DFT results

orthorhombic MnFeInGa in Pmmm, No. 47 by r2SCAN -> unit cell volume (Z = 1) 62.11 Å³
hexagonal CaPtP in P6̄m2, No. 187 by LDA -> unit cell volume 57.03 Å³, number of atoms in the cell 3, volume per atom 19.01 Å³
monoclinic La₂Si₂O₇ in C2/m, No. 12 by r2SCAN -> unit cell volume 323.4 Å³, number of atoms in the cell 22
Rb2Sc2Bi2S in I4/mmm by PET-MAD-S 1.6 (machine-learned potential) -> unit cell volume (Z = 2) 468.2 Å³, volume per atom 33.44 Å³
cubic Nd₃Te₄ in I4̄3d, No. 220 by revPBE+D3 -> unit cell volume 820.4 Å³, number of atoms in the cell 28, volume per atom 29.30 Å³
trigonal Zn₆SSe₅ in P3m1, No. 156 by AM05 -> unit cell volume 264.1 Å³, number of atoms in the cell 12, volume per atom 22.01 Å³
stishovite (SiO₂) in P4₂/mnm, No. 136 by SevenNet-l3i5 (machine-learned potential) -> unit cell volume 48.25 Å³, number of formula units Z 2
orthorhombic Ga₂AlN₃ in C222, No. 21 by r2SCAN -> unit cell volume (24 atoms) 266.0 Å³
tetragonal TiNb₂N in P4/nmm, No. 129 by r2SCAN+SOC -> unit cell volume 112.6 Å³, number of atoms in the cell 8
rhombohedral ordered Zr₀.₅Ti₁.₅Se₃ in R3̄, No. 148 by r2SCAN -> unit cell volume (hexagonal axes, 30 atoms) 656.7 Å³
orthorhombic ordered Ga₀.₅Al₀.₅N in Pmc2₁, No. 26 by PBE -> unit cell volume (8 atoms) 89.68 Å³
rhombohedral ThMgAsN in R3̄m, No. 166 by r2SCAN -> unit cell volume (hexagonal axes) 487.4 Å³, number of atoms in the cell 24